compound, space group, case, theory, remark, result
Ca3SbBO3, P63/mmc, at 300 K, r²SCAN, -, a-axis lattice thermal conductivity 2.6 W m-1 K-1; lattice thermal conductivity κl in the b direction 2.6 W m-1 K-1; c-axis lattice thermal conductivity 3.0 W m-1 K-1
BaC4O4, "I4/mcm, no. 140", at a temperature of 600 K, r²SCAN, -, κ_lat 1.8 W m-1 K-1; lattice thermal conductivity without isotope scattering 1.8 W m-1 K-1; polycrystalline lattice thermal conductivity (100 nm grain size) 1.5 W m-1 K-1; lattice contribution to the thermal diffusivity 0.76 mm²/s; isochoric heat capacity Cv 2.35 MJ/(m³ K)
Re6Sr2S11, "R-3c, no. 167", at a temperature of 300 K, r²SCAN, -, κ_lat 2.0 W m-1 K-1; lattice thermal conductivity without isotope scattering 2.0 W m-1 K-1; polycrystalline lattice thermal conductivity (100 nm grain size) 1.3 W m-1 K-1; lattice contribution to the thermal diffusivity 1.1 mm²/s; isochoric heat capacity Cv 1.83 MJ/(m³ K); heat-capacity-weighted anharmonic linewidth (% of frequency) 1.0
Cr3Zn2O8, "P6_3mc, no. 186", at a temperature of 600 K, r2SCAN+U, -, a-axis lattice thermal conductivity 4.6 W m-1 K-1; lattice thermal conductivity κl in the b direction 4.6 W m-1 K-1; c-axis lattice thermal conductivity 2.7 W m-1 K-1
Na1.5Li1.5InF6 garnet, -, at a temperature of 300 K, r²SCAN, -, κ_lat 1.3 W m-1 K-1; lattice thermal conductivity without isotope scattering 1.3 W m-1 K-1; polycrystalline lattice thermal conductivity (100 nm grain size) 1.2 W m-1 K-1; lattice contribution to the thermal diffusivity 0.45 mm²/s; isochoric heat capacity Cv 2.80 MJ/(m³ K); heat-capacity-weighted anharmonic linewidth (% of frequency) 7.5
Ni4ZrHf2As4, "Pm, no. 6", at a temperature of 300 K, r²SCAN, "metallic, and in good metals electrons carry most of the heat; the lattice part leaves out scattering by electrons, so may be too high", a-axis lattice thermal conductivity 3.2 W m-1 K-1; lattice thermal conductivity κl in the b direction 5.2 W m-1 K-1; c-axis lattice thermal conductivity 4.3 W m-1 K-1
InZnAgF6, "P-31c, no. 163", at a temperature of 300 K, r²SCAN, -, a-axis lattice thermal conductivity 1.5 W m-1 K-1; lattice thermal conductivity κl in the b direction 1.5 W m-1 K-1; c-axis lattice thermal conductivity 0.89 W m-1 K-1
Ga2Ba4Te2S5, "P4/mbm, no. 127", at a temperature of 300 K, r2SCAN+rVV10, -, a-axis lattice thermal conductivity 1.8 W m-1 K-1; lattice thermal conductivity κl in the b direction 1.8 W m-1 K-1; c-axis lattice thermal conductivity 2.2 W m-1 K-1